First-principles data

With DFT (r2SCAN), we obtain for MgNiPt2 in P4/mmm a ρλ along the worst axis of 22.7 ×10⁻¹⁶ Ω m². With DFT (r2SCAN), we obtain for Ta12O29 in C2/m a C11 of 351 GPa, a C12 of 162 GPa, a C13 of 67.3 GPa, a C22 of 353 GPa, a C23 of 114 GPa and a C33 of 382 GPa.